Calculated properties

We ran PET-OMat-S (machine-learned potential) on hcp Cd (under uniaxial strain of +0.8% in the [0001] direction) and found that its lowest optical phonon at the zone centre (negative if imaginary) is 31.23 cm⁻¹.